Computed values

Q: What does r²SCAN+rVV10 give for ThSe2 in P-3m1 (element: Se)?
A: The energy of a vacancy of Se in a face is 4.83 eV.